Simulation summary

YIn (space group Pnma, no. 62) | DFT (r2SCAN) | interband ε2 (3 eV): 12 | interband ε2 (5 eV): 6.1
BiZrO4 (space group Cmmm, no. 65) | DFT (r2SCAN) | interband ε2 (3 eV): 2.3 | interband ε2 (5 eV): 1.4